DFT results

formula	space group	method	result
RbScZr2O2N2	R3m, no. 160	r2SCAN	conventional cell volume (hexagonal axes) 321.4 Å³; number of formula units Z 3
Mn2VO5	C2/c, no. 15	PBE+U	conventional cell volume (Z = 4) 351.0 Å³; volume per atom 10.97 Å³
BeHg3S4	I-42m, no. 121	r2SCAN	conventional cell volume 358.6 Å³; number of atoms in the cell 16
hexagonal Pd2Ge	P-62m, no. 189	r2SCAN0	conventional cell volume 132.4 Å³; number of atoms in the cell 9
B1-MoN	Fm-3m, no. 225	PBE	conventional cell volume (8 atoms) 81.26 Å³
Ca2ZnNSb	P21/m	PBEsol	conventional cell volume (Z = 2) 212.1 Å³
CaSnTe2	P4/mmm, no. 123	r2SCAN	conventional cell volume 130.4 Å³; number of atoms in the cell 4
Na2H3	R-3c, no. 167	r2SCAN	conventional cell volume (hexagonal axes) 405.2 Å³; number of atoms in the cell 30
V2Mo3Cr4	P-3m1	PET-OMat-S (machine-learned potential)	conventional cell volume (Z = 1) 120.4 Å³; volume per atom 13.38 Å³
ZrTiO4	P-4m2, no. 115	r2SCAN	conventional cell volume (6 atoms) 63.45 Å³
TaNb4C5	R-3m, no. 166	r2SCAN	conventional cell volume (hexagonal axes, 30 atoms) 336.0 Å³; volume per atom 11.20 Å³
Ca6SbSe4	Cmcm, no. 63	r2SCAN+rVV10	conventional cell volume 1226 Å³; number of formula units Z 4